Calculated properties

r2SCAN meta-GGA gives a dilute Ta solute in CoNb2N3 (space group P-62m, #189) a solution energy of Ta on the Co site of -1.75 eV, an enthalpy of solution of Ta substituting for Co at the solubility limit of 1.51 eV and a relaxation volume of Ta on the Co site of 4.1 Å3.